First-principles data

Task: estimate the SCAN+rVV10 result for Hf3Cr2C2N3 [R3m] (remark: another spin order may be lower).
Answer: net magnetic moment per formula unit 5.25 μB

Task: estimate the r2SCAN+D4 result for AlSiTe [R-3m].
Answer: net magnetic moment per formula unit 0.00 μB

Task: estimate the WC result for Cr2PdTe6 [P-31m] (remark: other calculations of this phase find no net moment).
Answer: net magnetic moment per formula unit 5.03 μB

Q: What does revPBE give for Fe3P [I-4]?
A: The net magnetic moment per formula unit is 6.00 μB.